First-principles data

Compound & Space group & Theory & Absorptive part of the interband relative permittivity at 0.5 eV & Absorptive part of the interband relative permittivity at 0.75 eV & Absorptive part of the interband relative permittivity at 1 eV & Absorptive part of the interband relative permittivity at 1.25 eV & Absorptive part of the interband relative permittivity at 1.5 eV & Absorptive part of the interband relative permittivity at 2 eV \\
\hline
In4Au3PtBa2 & P-4m2, no. 115 & r²SCAN & 72 & 49 & 38 & 28 & 26 & 14 \\